{"formula": "rhombohedral AuInS₂", "sg": "R3̄m", "xc": "DFT (r2SCAN)", "net magnetic moment [μB per atom]": 0.00}